| Formula | Space group | Functional | Fröhlich coupling α of the electrons | Binding of the electrons' large polaron [meV] | Mass of the electrons' large polaron [mₑ] | Fröhlich coupling α of the holes | Binding of the holes' large polaron [meV] | Mass of the holes' large polaron [mₑ] |
|---|---|---|---|---|---|---|---|---|
| FNdTe | P4/nmm | r2SCAN+rVV10 | 0.97 | 30.1 | 0.441 | 1.14 | 35.8 | 0.572 |